| Compound | Space group | Theory | Result |
|---|---|---|---|
| zircon-type erbium orthovanadate | - | r2SCAN | unit cell volume 310.6 Å³; number of formula units Z 4 |
| tetragonal RuTi₂Zn | P4/mmm, tetragonal | PET-OMat-S (machine-learned potential) | unit cell volume (4 atoms) 60.36 Å³; volume per atom 15.09 Å³ |
| cubic AgIn₅O₈ | F4̄3m, cubic | r2SCAN | unit cell volume 777.3 Å³; number of atoms in the cell 56 |
| rhombohedral thallium bismuth telluride (TlBiTe₂) | R3̄m, rhombohedral | r2SCAN | unit cell volume (hexagonal axes) 428.2 Å³; number of formula units Z 3 |
| orthorhombic Cu₂GdGe₄La | Immm, orthorhombic | PBE+U | unit cell volume (32 atoms) 631.0 Å³; volume per atom 19.72 Å³ |
| orthorhombic MgMn₄Se₆Zn | Amm2, orthorhombic | PBEsol | unit cell volume 550.5 Å³; number of atoms in the cell 24; volume per atom 22.94 Å³ |
| orthorhombic gallium tantalate (GaTaO₄) | Cmmm, orthorhombic | LDA | unit cell volume 128.0 Å³; number of formula units Z 2; volume per atom 10.66 Å³ |
| monoclinic Cd₂S₅Sn₃ | C2/m, monoclinic | PET-MAD-S 1.6+D3(BJ) (machine-learned potential) | unit cell volume (20 atoms) 450.5 Å³ |
| tetragonal Ag₂HgTe₄Zr | I4̄2m, tetragonal | PBEsol | unit cell volume (16 atoms) 522.7 Å³ |
| orthorhombic rubidium difluoroiodate (RbIO₂F₂) | Pca2₁, orthorhombic | r²SCAN+rVV10 | unit cell volume (24 atoms) 437.0 Å³ |
| tetragonal NaO₁₀Te₄Y | P4₂/nbc, tetragonal | rev-vdW-DF2 | unit cell volume (Z = 4) 1082 Å³ |
| Nb3Mo3Al2 | R32 | PBEsol | unit cell volume (hexagonal axes, Z = 3) 382.2 Å³ |
| rhombohedral GeSbScTe₄ | R3m, rhombohedral | rVV10 | unit cell volume (hexagonal axes, 21 atoms) 655.6 Å³ |
| tetragonal lithium tetraiodoaluminate (LiAlI₄) | I4̄, tetragonal | r²SCAN+D3(BJ) | unit cell volume (12 atoms) 468.0 Å³ |
| monoclinic GeSn | C2/m, monoclinic | GFN1-xTB (tight binding) | unit cell volume 158.2 Å³; number of formula units Z 4 |
| monoclinic CO₃₂Sn₃Ti₁₂ | C2, monoclinic | r²SCANh | unit cell volume (96 atoms) 991.7 Å³ |
| orthorhombic CoMoRuW | Pmm2, orthorhombic | SevenNet-l3i5 (machine-learned potential) | unit cell volume 56.82 Å³; number of atoms in the cell 4 |
| tetragonal Hf₃Si₂ | P4/mbm, tetragonal | LDA | unit cell volume 171.1 Å³; number of formula units Z 2 |
| orthorhombic PdTaTiV₅ | Immm, orthorhombic | PET-OMat-S (machine-learned potential) | unit cell volume 233.7 Å³; number of formula units Z 2; volume per atom 14.61 Å³ |
| tetragonal CFTS (Cu₂FeSnS₄) | P4̄2m, tetragonal | MACE-MPA-0 (machine-learned potential) | unit cell volume (Z = 1) 161.0 Å³ |
| Sr4CaCu | P4/mmm | HSE06 | unit cell volume (Z = 1) 266.9 Å³ |
| hexagonal-diamond germanium | P6₃/mmc, hexagonal | LDA | unit cell volume (4 atoms) 89.14 Å³ |
| rhombohedral BaBi₂K₂Li₂ | R3̄m, rhombohedral | HSE06+D3 | unit cell volume (hexagonal axes, Z = 3) 660.7 Å³ |
| orthorhombic antimony sulfobromide (SbSBr) | Pnma, orthorhombic | PET-OMAD-S+D3(BJ) (machine-learned potential) | unit cell volume 288.1 Å³; number of formula units Z 4 |